Simulation summary

Calculations on InGa2PBi2 [I-4m2] with GGA-PBEsol yield a unit cell volume (12 atoms) of 350.9 Å³ and a volume per atom of 29.24 Å³.

Calculations on tetragonal Na2SrTh2Mg4P4N2S [I4/mmm, tetragonal] with r²SCAN+rVV10 yield a volume of the unit cell (32 atoms) of 663.4 Å³.

Calculations on orthorhombic CH3Cl [Cmc21, orthorhombic] with DFT-LDA yield a unit cell volume (20 atoms) of 198.5 Å³.

With r²SCAN+rVV10, we obtain for tetragonal Zn2STe [I-42d, tetragonal] a conventional cell volume (16 atoms) of 373.9 Å³ and a volume per atom of 23.37 Å³.

With r2SCAN meta-GGA, we obtain for monoclinic LiCdGaTe3 [Cm, monoclinic] a cell volume V of 379.7 Å³, a number of formula units Z of 2 and a volume per atom of 31.64 Å³.

Calculations on rhombohedral CSi3 [R3m, rhombohedral] with Tersoff (force field) yield a unit cell volume (hexagonal axes, Z = 3) of 173.5 Å³.

With PBEsol+D3(BJ), we obtain for trigonal Sr2TeI2 [P-3m1, trigonal] a cell volume V of 193.2 Å³ and a number of formula units Z of 1.

Calculations on tetragonal PrAgSb2 [P4/nmm, tetragonal] with r2SCAN meta-GGA yield a unit cell volume of 210.0 Å³ and a number of atoms in the cell of 8.

Calculations on hexagonal CdAg3 [P-6m2, hexagonal] with GGA-PBEsol yield a volume of the unit cell of 69.70 Å³ and a number of formula units Z of 1.

With HSE06 hybrid DFT, we obtain for cubic Ba2BiTaO6 [Fm-3m] a cell volume of 634.3 Å³, a number of formula units Z of 4 and a volume per atom of 15.86 Å³.

Calculations on cubic PrAg7O12 [Im-3, cubic] with SevenNet-l3i5 (machine-learned potential) yield a unit cell volume of 513.7 Å³ and a number of formula units Z of 2.

Calculations on orthorhombic Zr3Ti5N4 [Imm2, orthorhombic] with r²SCAN+SOC yield a unit cell volume of 329.4 Å³ and a number of formula units Z of 2.